DFT results

Compound  Space group  Method  Result
Tl2BaCd2O4  C2/m  DFT (PBEsol)  unit cell volume (18 atoms) 351.3 Å³
rhombohedral PoSe₂  R3̄m  DFT (LDA)  unit cell volume (hexagonal axes, 18 atoms) 502.1 Å³; volume per atom 27.89 Å³
orthorhombic Sn₃CoTc₂  Cmmm  DFT (r2SCAN)  unit cell volume (12 atoms) 231.8 Å³
AlGa3Sb4  P-43m  DFT (PBE)  unit cell volume 240.4 Å³; number of formula units Z 1
Zn3SSe2  I-4m2  Stillinger-Weber (force field)  unit cell volume 262.7 Å³; number of formula units Z 2
orthorhombic Cd₃Mg₂Te₅  Imm2  hybrid DFT (HSE06)  unit cell volume (20 atoms) 693.8 Å³
InGaSe2  Cm  SevenNet-0+D3(BJ) (machine-learned potential)  unit cell volume (24 atoms) 655.6 Å³
BaZnF4  I41/a  DFT (r2SCAN)  unit cell volume 399.1 Å³; number of atoms in the cell 24